We ran DFT-PBE on titanium orthosilicate (#82) and found that its unit cell volume (12 atoms) is 251.3 Å³. When orthorhombic lead(II) bromide is calculated with PET-OMat (a learned potential that was trained on PBE), at its own relaxed structure and not DFT's (remark: in space group Cmce), the unit cell volume (12 atoms) is 502.8 Å³.